formula & space group & method & result \\
\hline
CuMgAsO4 & Cmcm & r2SCAN meta-GGA & modulus of elasticity in shear 57 GPa; Young's modulus (Y) 148 GPa \\
tetragonal La$_2$GeS & I4$_1$/amd & r²SCAN+rVV10 & modulus of elasticity in shear 41.4 GPa; Young's modulus (Y) 103 GPa; Poisson's coefficient ν 0.25; crystallographic density D$_x$ 5.67 g/cc; bulk modulus of elasticity 69.0 GPa; universal elastic anisotropy index 0.94 \\
trigonal SrFeRuO$_6$ & P312 & r²SCAN+U & modulus of elasticity in shear 46.4 GPa; Young's modulus (Y) 121 GPa; Poisson's coefficient ν 0.31; crystallographic density D$_x$ 4.80 g/cc; bulk modulus of elasticity 98.0 GPa; universal elastic anisotropy index 0.99 \\
tetragonal AuAlSn & P4/nmm & r2SCAN meta-GGA & modulus of elasticity in shear 18.7 GPa; Young's modulus (Y) 52.5 GPa; Poisson's coefficient ν 0.40; crystallographic density D$_x$ 8.84 g/cc; bulk modulus of elasticity 86.5 GPa; universal elastic anisotropy index 0.65 \\
orthorhombic SrPd$_5$Ge$_2$ & Immm & r2SCAN meta-GGA & modulus of elasticity in shear 43 GPa; Young's modulus (Y) 114 GPa \\
cubic MoCrMn$_4$ & F$\bar{4}$3m & r2SCAN meta-GGA & modulus of elasticity in shear 79.6 GPa; Young's modulus (Y) 184 GPa; Poisson's coefficient ν 0.16; crystallographic density D$_x$ 7.38 g/cc; bulk modulus of elasticity 89.5 GPa; universal elastic anisotropy index 0.02 \\
orthorhombic Li$_3$Co$_4$Ni$_3$Ga$_8$ & Cmmm & DFT (PBEsol) & modulus of elasticity in shear 60 GPa; Young's modulus (Y) 155 GPa \\
tetragonal Zr$_2$MnNi$_9$ & P4/mmm & r2SCAN meta-GGA & modulus of elasticity in shear 88.0 GPa; Young's modulus (Y) 227 GPa; Poisson's coefficient ν 0.29; crystallographic density D$_x$ 8.60 g/cc; bulk modulus of elasticity 183 GPa; universal elastic anisotropy index 0.38 \\
trigonal Cs$_2$NaIrH$_6$ & P$\bar{3}$m1 & r2SCAN meta-GGA & modulus of elasticity in shear 7.4 GPa; Young's modulus (Y) 18.4 GPa; Poisson's coefficient ν 0.25; crystallographic density D$_x$ 4.15 g/cc; bulk modulus of elasticity 12.2 GPa; universal elastic anisotropy index 3.5 \\
tetragonal La$_8$Sb$_5$Se & I$\bar{4}$ & r²SCAN+rVV10 & modulus of elasticity in shear 29.4 GPa; Young's modulus (Y) 75.8 GPa; Poisson's coefficient ν 0.29; crystallographic density D$_x$ 6.79 g/cc; bulk modulus of elasticity 60.0 GPa; universal elastic anisotropy index 0.36 \\
monoclinic C$_{16}$H$_{12}$CoN$_2$O$_6$ & P2$_1$/c & r²SCAN+rVV10 & modulus of elasticity in shear 9.3 GPa; Young's modulus (Y) 24.7 GPa; Poisson's coefficient ν 0.32; crystallographic density D$_x$ 1.78 g/cc; bulk modulus of elasticity 19.4 GPa; universal elastic anisotropy index 2.4 \\
NbCrGe & P-62m & DFT (PBEsol) & modulus of elasticity in shear 105 GPa; Young's modulus (Y) 271 GPa \\